Within PET-OMat-S (machine-learned potential), GeSb2Se4 (I-4m2) is found to have a cell volume (14 atoms) of 375.2 Å³.
KIO3 (Cm) was studied in r²SCAN+rVV10, where its cell volume (Z = 8) equals 685.6 Å³.
Within DFT-r2SCAN, Sr2CuPAs (Cmc21, no. 36) is found to have a unit cell volume of 529.3 Å³, a number of atoms in the cell of 20 and a volume per atom of 26.47 Å³.
Be3InPAs2 (P-6m2, no. 187) was studied in MACE-MPA-0 (machine-learned potential), where its unit cell volume equals 119.4 Å³ and its number of atoms in the cell equals 7.
Within PBE+D3, Bi2CdS4 (I-42d, no. 122) is found to have a conventional cell volume (28 atoms) of 738.6 Å³.
Within HSE03, RhIn2 (I4/mcm, no. 140) is found to have a volume of the conventional unit cell (12 atoms) of 242.0 Å³ and a volume per atom of 20.17 Å³.
NiAuTe (C2/m, no. 12) was studied in DFT-r2SCAN, where its volume of the conventional unit cell equals 1335 Å³, its number of atoms in the cell equals 72 and its volume per atom equals 18.54 Å³.
Within DFT-PBE, Sb2NbAsO10 (Amm2, no. 38) is found to have a volume of the conventional unit cell (28 atoms) of 445.0 Å³.
LiBiO2 (Ibam, no. 72) was studied in r²SCAN+D4, where its cell volume (32 atoms) equals 450.9 Å³.
Within DFT-PBEsol, Zr2Ga3 (Cmcm, no. 63) is found to have a volume of the unit cell of 359.2 Å³, a number of formula units Z of 4 and a volume per atom of 17.96 Å³.
Within DFT-r2SCAN, LaPrF6 (P321, no. 150) is found to have a cell volume V (24 atoms) of 322.6 Å³.
HoNbB4 (Pbam, no. 55) was studied in DFT-r2SCAN, where its cell volume V equals 261.6 Å³ and its number of formula units Z equals 4.